First-principles data

Gd$_2$RuN$_3$ (#71) by DFT (r2SCAN) -> unit cell volume (Z = 2) 162.8 Å³